BaPb (P-1); HISS; conventional cell volume: 304.2 Å³; number of atoms in the cell: 8
ScAg2 (I4/mmm); MACE-MPA-0 (machine-learned potential); conventional cell volume (Z = 2): 115.1 Å³
VWN3 (P21/c); DFT-r2SCAN; conventional cell volume: 390.0 Å³; number of formula units Z: 8; volume per atom: 9.750 Å³
Sc3TiO2N2 (R-3m); DFT-r2SCAN; conventional cell volume (hexagonal axes): 256.6 Å³; number of formula units Z: 3; volume per atom: 10.69 Å³
Sr2ZnSiS5 (P4/nmm); DFT-r2SCAN; conventional cell volume: 480.4 Å³; number of atoms in the cell: 18
Ca6MgZrIr (P4/nmm); DFT-r2SCAN; conventional cell volume (18 atoms): 635.2 Å³; volume per atom: 35.29 Å³
Fe4Co8In3Ga (Pm-3m); MACE-MPA-0 (machine-learned potential); conventional cell volume: 207.2 Å³; number of formula units Z: 1
Au2In3Al (Cmmm); PET-OMat-S (machine-learned potential); conventional cell volume: 553.5 Å³; number of formula units Z: 4; volume per atom: 23.06 Å³
NaAgCdS2 (P3m1); r2SCAN-L; conventional cell volume: 108.9 Å³; number of atoms in the cell: 5
Al2SbAs (P-4m2); r2SCAN+rVV10; conventional cell volume: 103.3 Å³; number of formula units Z: 1
Na2Cd2GeSn (P-6m2); SevenNet-l3i5 (machine-learned potential); conventional cell volume: 145.8 Å³; number of atoms in the cell: 6
KH3Se2O6 (Pbcn); optB88-vdW; conventional cell volume: 624.0 Å³; number of atoms in the cell: 48